compound & space group & case & theory & remark & result \\
\hline
cubic Lu$_{2}$Sn$_{2}$O$_{7}$ & Fd-3m, No. 227 & Lu 4d core level, reference: lutetium, in space group 194 & r2SCAN & - & core-level binding energy shift -0.82 eV; initial-state core-level shift -2.99 eV; final-state contribution to the CLS 2.17 eV \\
melt-quenched amorphous Ca$_{10}$Mg$_{10}$Si$_{20}$O$_{60}$ & - & Ti at the Mg position, arithmetic mean over sites & HSE06 & this method missed its lab check; a learned potential made the glass; HSE06 spreads holes too much in silica & E$_{t}$ − E$_{V}$, vertical transition +2 → +1 4.19 eV; vertical transition level (+2 → +1), depth below the conduction band minimum 1.54 eV; E$_{t}$ − E$_{V}$, vertical transition +1 → +2 0.89 eV; vertical transition level (+1 → +2), depth below the conduction band minimum 4.85 eV; E$_{t}$ − E$_{V}$, vertical transition 0 → +1 2.72 eV; vertical transition level (0 → +1), depth below the conduction band minimum 3.01 eV \\
α-Al$_{2}$O$_{3}$ & R-3c, No. 167 & complex of Cl at the O position and Cl at the O position & HSE06 & - & binding energy of the complex (Fermi energy at the valence band edge, energy released on pairing) 0.10 eV; binding energy of the complex (Fermi energy at mid-gap, energy released on pairing) 0.10 eV; binding energy of the complex (neutral defects, energy released on pairing) 2.17 eV \\
trigonal Sr$_{2}$LaSe$_{3}$ & P-3m1, No. 164 & - & r2SCAN+rVV10 & - & average Sr Bader charge 1.46 e; average La Bader charge 1.62 e; average Se Bader charge -1.52 e \\
orthorhombic CaSbO(AsO$_{4}$) & P2$_{1}$2$_{1}$2$_{1}$, No. 19 & - & r2SCAN & - & volume 14.9 Å^3/atom \\
V12AuSi3 & Pmmm & Ta substituting for V (site 4 of 5), 1 in 24 & HSE06 & - & mean density of states in a window of roughly ±0.4 eV centred on E$_{F}$ 0.783 states/eV per atom \\
3C-SiC(100)/Ni$_{3}$Sn$_{4}$ interface & - & - & r2SCAN with HSE06 band edges & this method failed its lab check & n-SBH 0.66 eV; p-SBH 1.56 eV \\
Fm-3m HoS(100) on Cmc21 SrBi2Ta2O9(100) & - & - & r2SCAN+rVV10 with HSE06 band edges & this method failed a lab check: a barrier's change between two metals on one substrate; 4f levels left out & n-SBH 1.23 eV; p-SBH 2.51 eV \\